BEEF-vdW predicts that HgI [I4/mmm] (at 0.5 gigapascals) has a CBM effective mass of 0.21 m0.

DFT-r2SCAN gives CrZr3S6 [R-3] a N_3d(EF) of Cr in states/(eV·Cr atom) of 0.29, a N_4d(EF) of Zr in states/(eV·Zr atom) of 0.61 and a N_3p(EF) of S in states/(eV·S atom) of 0.081.

DFT-r2SCAN gives Sc2Al [I4/mmm] a wavelength of the dip in reflectivity of 480 nm and a minimum reflectance of the dip of 41 %.

DFT-r2SCAN gives V12CoGa3 [Pmmm] a magnetic moment of 0.00 μB/atom.

DFT-r2SCAN predicts that BeMg2SSe2 [Imm2] (remark: doubtful) has a CBM effective mass of 0.44 m0.

DFT-r2SCAN predicts that Pb18PdZr5Ti12O54 [Pm] has a density of 7.89 g/cm3, a signed distance to the hull of all other phases (positive above) of 29 meV atom⁻¹ and a cohesive energy Ec of 5.72 eV per atom.

DFT-r2SCAN predicts that IrPt2B2 [C2/m] has a real relative permittivity (n² − k²) at 633 nm of 0.69 and an Im(ε) at 633 nm of 19.

DFT (LDA) gives KNaZnCdBiSb [Cm] a theoretical bandgap energy of 0.00 eV.

DFT-r2SCAN predicts that V3CrRu4 [Pmmm] has a R(450 nm) of 63 %, a R(550 nm) of 61 %, a R(633 nm) of 60 % and a R(650 nm) of 60 %.

DFT-r2SCAN predicts that Zr2RhSi [Pmc21] has an average QTAIM atomic volume of Zr of 14.6 Å³, an average QTAIM atomic volume of Rh of 22.9 Å³ and an average QTAIM atomic volume of Si of 21.2 Å³.

DFT-r2SCAN gives Ca5PdZn4 [P4/mmm] an incompressibility of 41 GPa.

PBEsol+DMFT gives Cr2C [I4/mcm] a largest paramagnetic-state d-shell local moment at long times of 0.223 μB, a maximum equal-time d-shell moment of 1.889 μB and a ratio of the quasiparticle effective mass to the band mass of 1.250.